PdPtNb6 [P4/mmm] by SevenNet-0 (machine-learned potential) → volume of the conventional unit cell 140.3 Å³, number of atoms in the cell 8
Al4Mg4La5 [I4/m] by r2SCAN meta-GGA → unit cell volume (Z = 2) 725.4 Å³
(C3H7N6)2Cl2·H2O [Cmc2_1] by r²SCAN+D4 → unit cell volume (Z = 4) 1388 Å³
chalcopyrite GaCuS2 by r²SCAN-L → volume of the conventional unit cell 300.8 Å³, number of formula units Z 4, volume per atom 18.80 Å³
ScBa2AsO6 [Fm-3m] by r2SCAN meta-GGA → volume of the conventional unit cell (Z = 4) 512.8 Å³
ordered AlP0.5Sb0.5 [Cm] by revPBE+D3 → unit-cell volume 394.5 Å³, number of atoms in the cell 16
AgC4N3 [Ima2] by rev-vdW-DF2 → volume of the conventional unit cell 489.8 Å³, number of atoms in the cell 32
ordered GaTe0.125Se0.875 [P3m1] by PBE+D3(BJ) → cell volume V (16 atoms) 402.8 Å³, volume per atom 25.18 Å³
GaScRb2Br6 [R-3] by DFT-LDA → cell volume (hexagonal axes) 931.0 Å³, number of atoms in the cell 30
SnAgMg [F-43m] by DFT-LDA → volume of the unit cell (Z = 4) 257.5 Å³, volume per atom 21.46 Å³
rhombohedral Fe-I boracite (Fe3B7O13I) by r²SCAN+U → cell volume (hexagonal axes) 1384 Å³, number of atoms in the cell 144
PtSe [Fm-3m] by r2SCAN meta-GGA → cell volume V 144.7 Å³, number of formula units Z 4
Pb4O2F2IBr [Cmm2] by SevenNet-0+D3(BJ) (machine-learned potential) → volume of the unit cell (20 atoms) 453.0 Å³
GeTiO4 [P6_3mc] by SevenNet-0+D3(BJ) (machine-learned potential) → unit cell volume (Z = 2) 275.3 Å³
MoCuO4-III by DFT (PBEsol) (remark: not the ground state) → cell volume V (Z = 2) 131.8 Å³
Sc3In2N5 [C2/m] by DFT (PBEsol) → cell volume (20 atoms) 234.9 Å³
ordered Mn2Ga0.5Al0.5 [Cmmm] by r2SCAN meta-GGA → unit-cell volume 136.0 Å³, number of atoms in the cell 12
YPtIn [P-62m] by PET-OMat-S (machine-learned potential) → unit cell volume 197.8 Å³, number of atoms in the cell 9
AlOF [P31m] by r²SCAN+D4 → unit-cell volume (9 atoms) 82.53 Å³
Rb3AsSe3 [P2_13] by r²SCAN+rVV10 → conventional cell volume (28 atoms) 1008 Å³
BiBO3 [R-3c] by r2SCAN meta-GGA → volume of the conventional unit cell (hexagonal axes, Z = 6) 391.2 Å³, volume per atom 13.04 Å³
OsLi3O4 [P2_1/c] by r2SCAN meta-GGA → cell volume 138.4 Å³, number of formula units Z 2, volume per atom 8.650 Å³
Nb4TaC5 [Amm2] by PET-OMat-S (machine-learned potential) → unit-cell volume 234.5 Å³, number of formula units Z 2, volume per atom 11.72 Å³
rock-salt SrO [Fm-3m] by SCAN → conventional cell volume 135.9 Å³, number of atoms in the cell 8
BaTl2I4 [Cmmm] by r2SCAN meta-GGA → unit cell volume (Z = 2) 705.3 Å³
Mg4Pd3Au [R-3m] by r²SCAN+D3(BJ)-ATM → conventional cell volume (hexagonal axes) 382.6 Å³, number of atoms in the cell 24, volume per atom 15.94 Å³
Cd3ZnMg2SeSTe4 [Cm] by DFT (PBEsol) → cell volume V (Z = 2) 716.1 Å³
SnBiSbTe4 [R3m] by DFT-LDA → unit cell volume (hexagonal axes, 21 atoms) 666.9 Å³
Mg2Pd6B [Fm-3m] by DFT (PBEsol) → cell volume (Z = 4) 513.8 Å³
InGaSe2 [P42/m] by DFT (PBEsol) → cell volume V (8 atoms) 278.2 Å³
Sc3BN4 [P2_1/m] by DFT (PBEsol) → volume of the conventional unit cell (16 atoms) 179.4 Å³
ScInB2O6 [R-3] by r2SCAN meta-GGA → unit cell volume (hexagonal axes, 30 atoms) 307.5 Å³, volume per atom 10.25 Å³